DFT results

- CaAu$_2$Si$_2$ in P4/nmm: DFT-r2SCAN mean Ca Bader volume 13.7 Å³, mean Au Bader volume 24.8 Å³, mean Si Bader volume 15.8 Å³
- Y6SnP3S2 in C2/m: DFT-r2SCAN mean Y Bader volume 15.6 Å³, mean Sn Bader volume 37.9 Å³, mean P Bader volume 30.9 Å³, mean S Bader volume 29.3 Å³